According to r2SCAN-L, B₃Sb₂P (No. 36) has a unit cell volume (24 atoms) of 375.8 Å³.